r2SCAN+rVV10 predicts that orthorhombic La5BiSb4 [Immm, #71] has a reflectance (450 nm) of 38 %, a reflectance (550 nm) of 37 %, a reflectance (633 nm) of 35 % and a reflectance (650 nm) of 35 %. r2SCAN with HSE06 band edges predicts that V_Ge in BGO (Bi4Ge3O12) has a transition level above valence band (0/-1) of 1.65 eV and a transition level below conduction band (0/-1) of 3.31 eV. HSE06 + spin-orbit coupling gives holes in BiOSe [I4/mmm] a Seebeck coefficient at 600 K (doping 1e+18 per cm³) of 737 μV/K, a Seebeck coefficient at 600 K (doping 1e+19 per cm³) of 544 μV/K, a Seebeck coefficient at 600 K (doping 1e+20 per cm³) of 346 μV/K and a Seebeck coefficient at 600 K (doping 1e+21 per cm³) of 149 μV/K. DFT (r2SCAN) predicts that the (01-18) facet of rhombohedral Hf4NbN5 [R-3m, #166] has a surface energy of 1.84 J/m². hybrid DFT (HSE06) predicts that monoclinic LuNbO4 [P2/c, #13] has a computed band gap of 4.97 eV. PBEsol+SOC gives rhombohedral GdInSe2 [R-3m, #166] a magnetic moment of 1.74 μB per atom. DFT (r2SCAN) gives orthorhombic La2PdZn3 [Pmm2, #25] an electrons per atom (filled shells, La 5d) of 2.5, a band centre from the Fermi level (filled shells, La 5d) of -2.03 eV, an electrons per atom (filled shells, La 4f) of 0.2, a band centre from the Fermi level (filled shells, La 4f) of -1.48 eV, an electrons per atom (filled shells, Pd 4d) of 9.3 and a band centre from the Fermi level (filled shells, Pd 4d) of -3.25 eV. r2SCAN+rVV10 gives the Mössbauer hyperfine parameters of 119Sn in orthorhombic Sn2TeSe3 [Pmn2_1, #31] a mean isomer shift against CaSnO3 or SnO2 of 1.49 mm/s. MACE-MPA-0 (machine-learned potential) gives orthorhombic Ag2GeS2Te [Imm2, #44] a volume of 26.1 Å³ per atom. DFT (r2SCAN) gives trigonal Ca3In2Ga [P-3m1, #164] a volume of 26.9 Å³ per atom. DFT (r2SCAN) predicts that orthorhombic CaCd3O4 [Cmmm, #65] has an electron density of states mass of 0.20 m_e, an effective density of conduction states at 300 K of 2.3e+18 per cm³, a distance to the next conduction band of 4.47 eV, a hole mass of 0.91 m_e, a hole density of states mass of 2.8 m_e and an effective density of valence states at 300 K of 1.2e+20 per cm³. DFT (r2SCAN) predicts that NbW3Mo4 [Pmmm] has an elastic constant (C11) of 497 GPa, an elastic constant (C12) of 167 GPa, an elastic constant (C13) of 167 GPa, an elastic constant (C22) of 445 GPa, an elastic constant (C23) of 223 GPa and an elastic constant (C33) of 440 GPa. hybrid DFT (HSE06) predicts that V_Ca in orthorhombic CaMgB14 [Imma, #74] has a transition level above valence band (+1/0) of 0.28 eV, a transition level below conduction band (+1/0) of 1.49 eV, a transition level above valence band (0/-1) of 0.75 eV, a transition level below conduction band (0/-1) of 1.02 eV, a transition level above valence band (-1/-2) of 1.21 eV and a transition level below conduction band (-1/-2) of 0.57 eV. HSE06 + spin-orbit coupling predicts that PtSnSe4 [P2/m] has a undoped Seebeck coefficient (best conducting, 600 K) of 250 μV/K, a undoped Seebeck coefficient (best conducting, 900 K) of 148 μV/K, a undoped Seebeck coefficient (second, 600 K) of -276 μV/K, a undoped Seebeck coefficient (second, 900 K) of -263 μV/K, a undoped Seebeck coefficient (third, 600 K) of -13 μV/K and a undoped Seebeck coefficient (third, 900 K) of 41 μV/K. r2SCAN + spin-orbit coupling gives electrons as charge carriers in α-BiB3O6 [C2, #5] a highest power factor over relaxation time (300 K) of 4.1 ×10¹⁰ W/(m K² s), a highest power factor over relaxation time (600 K) of 10 ×10¹⁰ W/(m K² s) and a highest power factor over relaxation time (900 K) of 15 ×10¹⁰ W/(m K² s). r2SCAN's bands fitted to HSE06's (with spin-orbit coupling) gives chalcopyrite LiInSe2 a band gap of the bands used, in HSE06 with spin-orbit coupling of 2.46 eV. DFT (r2SCAN) predicts that orthorhombic ScHfNi2 [Amm2, #38] has a quadrupole coupling size (Hf) of 329 MHz and a highest NQR line (Hf) of 69.8 MHz. DFT (r2SCAN) gives monoclinic Ba3Ga2Ge4 [C2/m, #12] a unscreened plasma energy of free electrons of 2.96 eV, a least unscreened plasma energy over polarisations of 2.57 eV, a lowest plasmon of 11.29 eV, a sunlight absorbed by an opaque piece of 58 %, a daylight through a 10 nm film of 31 % and a width of hyperbolic range of 0.00 eV. r2SCAN+rVV10 predicts that CaMgTe2O8 [P2/c] has a magnetic moment of 0.00 μB per atom. DFT (r2SCAN) predicts that hexagonal TaVB4 [P6/mmm, #191] has a log moment slope with log volume of 13.2 and a hydrostatic bulk modulus of 265 GPa. r2SCAN+rVV10 predicts that Si2CN4(100) grown on cubic cadmium sulfide (110) has a work of separation of 0.860 J/m², a shortest distance across of 2.16 Å and an interface dipole of 0.493 eV. r2SCAN+rVV10 predicts that monoclinic CH3O3 [P2_1/c, #14] has an electron density of states mass of 5.5 m_e, an effective density of conduction states at 300 K of 3.2e+20 per cm³, a distance to the next conduction band of 0.00 eV, a hole mass of 3.9 m_e, a hole density of states mass of 8.5 m_e and an effective density of valence states at 300 K of 6.2e+20 per cm³. DFT (r2SCAN) predicts that tetragonal FeNi6Pd [P4/mmm, #123] has an electrons per atom (filled shells, Fe 3d) of 6.6, a band centre from the Fermi level (filled shells, Fe 3d) of -3.56 eV, an electrons per atom (filled shells, Ni 3d) of 8.8, a band centre from the Fermi level (filled shells, Ni 3d) of -2.22 eV, an electrons per atom (filled shells, Pd 4d) of 9.4 and a band centre from the Fermi level (filled shells, Pd 4d) of -3.58 eV. DFT (r2SCAN) gives cubic ZrRh7 [Fm-3m, #225] a field gradient Vzz (Zr) of 0.00 ×10²¹ V/m². Stillinger-Weber (force field) predicts that orthorhombic CdHg3Se2Te2 [Cmm2, #35] has a shear modulus (Hill average) of 17.95 GPa, a Young's modulus (Hill average) of 47.73 GPa, a Poisson's ratio (Hill average) of 0.329, a longitudinal speed of sound in a polycrystal of 3.048 km/s, a transverse speed of sound in a polycrystal of 1.538 km/s and an elastic Debye temperature of 163.7 K. r2SCAN + spin-orbit coupling gives orthorhombic BaLaCuS3 [Pnma, #62] a valence spin splitting of 0.00 meV, a valence spin splitting coefficient α of 0.00 eV Å, a conduction spin splitting of 0.00 meV and a conduction spin splitting coefficient α of 0.00 eV Å. r2SCAN with HSE06 band edges predicts that N on S's site in CuGaSeS [I212121] (in the growth that favours it most) has a formation energy with Fermi level in mid gap of 1.75 eV. hybrid DFT (HSE06) predicts that RbTlHgS2 [P2/c] has a volume of 39.3 Å³ per atom. r2SCAN shifted to the HSE06 gap gives trigonal BaGeWO6 [P-31c, #163] a refractive index at long wavelengths of 1.97, an electronic permittivity of 3.86, a refractive index at 589 nm of 2.01, a birefringence at long wavelengths of 0.067, a birefringence at 589 nm of 0.076 and a Abbe number of 27. DFT (r2SCAN) gives NaBeAs [P63/mmc] an elastic constant (C11) of 165 GPa, an elastic constant (C12) of 33.9 GPa, an elastic constant (C13) of 9.6 GPa, an elastic constant (C33) of 58.1 GPa and an elastic constant (C44) of 20.2 GPa. DFT (r2SCAN) gives monoclinic Ni3Pt2Cu [C2/m, #12] a nearest neighbours (Ni–Ni) of 2.46 Å, a nearest neighbours (Ni–Pt) of 2.52 Å and a nearest neighbours (Pt–Cu) of 2.58 Å. r2SCAN+rVV10 gives CrVO4-type InPO4 a density of 4.85 g/cm³, an energy above competing phases of -70 meV/atom and a cohesive energy of 5.21 eV/atom. When it is measured, the density is 4.9 g/cm³ (orthorhombic, 298 K).